First-principles data

1. Na2TlPBr6 in R-3: r²SCAN frequency of the lowest Γ-point optical mode (negative values denote imaginary frequencies) 16.32 cm^-1, average electronic part of the relative permittivity 4.104, directionally averaged long-wavelength refractive index 2.026
2. cubic Cr$_3$W$_5$ in Im$\bar{3}$m, #229: r²SCAN frequency of the lowest Γ-point optical mode (negative values denote imaginary frequencies) 109.0 cm^-1
3. tetragonal VRuFe$_2$ in P4/mmm, #123: PET-OMat-S (machine-learned potential) frequency of the lowest Γ-point optical mode (negative values denote imaginary frequencies) 165.6 cm^-1
4. cubic V$_3$SnN in Pm$\bar{3}$m, #221: vdW-DF3-opt2 frequency of the lowest Γ-point optical mode (negative values denote imaginary frequencies) 171.0 cm^-1